DFT results

We ran r2SCAN meta-GGA on HfZrGe2 (space group Pmc21) and found that its volume-normalized absorption cross section of a small nanosphere in water (400–700 nm) is 14 μm²/μm³ and its volume-normalized absorption cross section of a small nanosphere in water (700–1350 nm) is 5.1 μm²/μm³. We ran r2SCAN+rVV10 on AlGeTe (space group R-3m) and found that its mean atomic volume is 28 A^3/atom. When Y$_{3}$Ir$_{2}$Ag (space group P4/mmm) is calculated with r2SCAN meta-GGA, the CIELAB lightness is 75, the a* value is 6, the CIELAB yellow-blue coordinate b* is 16 and the chroma in the CIE L*a*b* colour space is 17. We ran r2SCAN meta-GGA on CrFeAs (space group P$\bar{6}$2m) and found that its CIELAB lightness is 73, its a* value is 1, its CIELAB yellow-blue coordinate b* is 0.00 and its chroma in the CIE L*a*b* colour space is 1. We ran r2SCAN meta-GGA on CsK2Sb (space group Fm-3m) and found that its bulk modulus B$_{0}$ is 15 GPa. When BaMgGe$_{2}$ (space group Pnma) is calculated with r2SCAN meta-GGA, the worst-axis ρ$_{0λ}$ is 119 ×10⁻¹⁶ Ω m². When conduction electrons in ZnC$_{2}$O$_{4}$N$_{4}$H$_{6}$ (zinc hydrazinecarboxylate) (space group Pc) is calculated with r2SCAN with spin–orbit coupling, the absolute Seebeck coefficient S(T = 900 K) at doping level N = 1e+18 cm⁻³ is -738 μV/K, the absolute Seebeck coefficient S(T = 900 K) at doping level N = 1e+19 cm⁻³ is -539 μV/K, the absolute Seebeck coefficient S(T = 900 K) at doping level N = 1e+20 cm⁻³ is -342 μV/K and the absolute Seebeck coefficient S(T = 900 K) at doping level N = 1e+21 cm⁻³ is -156 μV/K. When FrPdPo (space group C2/m) is calculated with r2SCAN+rVV10, the imaginary part of the interband dielectric function at 0.5 eV is 1.4, the imaginary part of the interband dielectric function at 0.75 eV is 4.0, the imaginary part of the interband dielectric function at 1 eV is 4.4, the imaginary part of the interband dielectric function at 1.25 eV is 2.3, the imaginary part of the interband dielectric function at 1.5 eV is 1.8 and the imaginary part of the interband dielectric function at 2 eV is 1.8.